Computed values

## Pt2Ge3 (100) with a FeAl6 (100) overlayer
r²SCAN+rVV10 results
work of separation: 3.13 J/m^2
minimum interfacial distance: 2.40 Å
Φ(FeAl6) − Φ(Pt2Ge3): -0.72 eV

## NaScAg2Cl6 (R3, rhombohedral), +1.5% biaxial strain in the (0001) plane
r²SCAN+D3(BJ)-ATM results
mean electronic dielectric constant ε_∞: 3.402
orientationally averaged refractive index in the long-wavelength limit: 1.844
birefringence (n_e − n_o): -0.053

## Sc2HfTe4 (Cmmm)
r²SCAN results
lowest optical-branch frequency at the BZ center (negative for an imaginary mode): 38.87 cm^-1

## Ge2TeSe (R3m, rhombohedral)
r²SCAN+rVV10 results
⟨V_Bader⟩(Ge): 22.1 Å3
⟨V_Bader⟩(Te): 31.9 Å3
⟨V_Bader⟩(Se): 31.2 Å3